DFT results

Crystal & Symmetry & Theory & K_0 [GPa] \\
\hline
ZrPd3 & Pm-3m & r²SCAN & 187 \\
Lu4ScCd5 & P4/mmm & PET-OMat-S (machine-learned potential) & 61 \\
BaCo2O8P2 & R-3, #148 & r2SCAN+U & 79 \\
ZnSc6S4 & Cmcm & r²SCAN & 94 \\
As2Ba2Cr3O2 & I4/mmm, #139 & r2SCAN+rVV10 & 77 \\
B2CeCrO6 & R-3, #148 & r2SCAN+U & 162 \\
Nd3PS2 & Immm, #71 & r²SCAN & 88 \\
Ge3Ni2O8 & C2/m, #12 & r2SCAN+U & 169 \\
AlNi3Sc3 & Cmcm, #63 & r²SCAN & 112 \\
InSb2S4F & C2/m & r2SCAN+rVV10 & 31 \\
Rh12Ti3V & P4/mmm, #123 & r²SCAN & 259 \\
MnRh2V & P4/mmm, #123 & r²SCAN & 177 \\
NiPt2Zr & P4/mmm, #123 & r²SCAN & 223 \\
BeMo3Se4 & P1, #1 & r²SCAN & 62 \\
FeRh4Sc3 & P4/mmm, #123 & r²SCAN & 159 \\
B4GdRh4 & P42/nmc, #137 & r²SCAN & 241 \\